DFT results

SrBi15Ti12O48 [#1]
functional: r²SCAN
average volume per atom: 12.9 Å3/atom

Ni2Al [#189]
functional: PBEsol
average volume per atom: 11.3 Å3/atom

Ba2EuCaMg2 [#139]
functional: PBEsol
remark: not the ground state
average volume per atom: 39.5 Å3/atom

monoclinic MgB12C2
functional: r²SCAN
average volume per atom: 7.4 Å3/atom

FeGaAl [#129]
functional: r²SCAN
average volume per atom: 13.0 Å3/atom

InAl4NAs4 [R3m]
functional: GFN1-xTB (tight binding)
average volume per atom: 20.2 Å3/atom

ScTi4C4O [I4/m]
functional: r²SCAN
average volume per atom: 10.4 Å3/atom

RaSi7N10 [#7]
functional: r²SCAN
average volume per atom: 11.9 Å3/atom